Calculations on Ti3Cu2Al2 in I4mm (-3% biaxial strain in the (001) plane) with DFT-PBEsol yield a DOS within ~0.2 eV of EF of 0.704 states/eV per atom, a strain energy per atom of 12.25 meV per atom and an average in-plane stress (tensile positive) of -4.481 GPa.
Calculations on hexagonal GdNbN2 in P6_3/mmc with DFT-PBE yield an average volume per atom of 12.5 Å³/atom.
With DFT-r2SCAN, we obtain for NbSeS in Pm an average volume per atom of 22.1 Å³/atom.
With r²SCAN+U, we obtain for rhombohedral NaCrF6 in R-3 a calculated electronic band gap of 0.85 eV.